DFT results

Within HSE, LaCoInGaBi (P-1) (chemically ordered, P-1) is found to have a density of states within about 0.4 eV of the Fermi level of 0.382 states/eV per atom. P-type transport in orthorhombic Y2W3O12 was studied in r2SCAN + SOC (remark: The holes are so heavy that they may hop rather than move in bands, which the calculation assumes), where its Seebeck coefficient at 300 K (doping 1e+18 per cm³) equals 737 μV/K, its Seebeck coefficient at 300 K (doping 1e+19 per cm³) equals 538 μV/K, its Seebeck coefficient at 300 K (doping 1e+20 per cm³) equals 341 μV/K and its Seebeck coefficient at 300 K (doping 1e+21 per cm³) equals 149 μV/K. Within r2SCAN+U, MnVO3 (Cmcm) is found to have a shear modulus of 27 GPa and a Young's modulus of 75 GPa. Within r2SCAN+rVV10 with dielectric-dependent hybrid r2SCAN band edges, tetragonal Ga2AsP(100) [zincblende (110)] on top of cubic beryllium telluride (110) (remark: not checked against measurements) is found to have a valence offset (film less substrate) of 0.16 eV and a conduction offset (film less substrate) of -0.72 eV. Sb2Te (P-3m1) was studied in r2SCAN, from the Fermi surface, where its mean plasma frequency in r2SCAN equals 8.97 eV. MgZn2S3 (P3m1) was studied in DFT-LDA, where its energy of formation equals -1.09 eV per atom. NH4Au(SCN)2 (C2/c) was studied in HSE, where its calculated band gap equals 3.51 eV. A H–Sn defect pair (H(i)–Sn(Ga)) in InGaZnO4 (P2/m) (ordered alloy structure) was studied in r²SCAN, where its transition level above valence band (+2/0) equals 1.83 eV.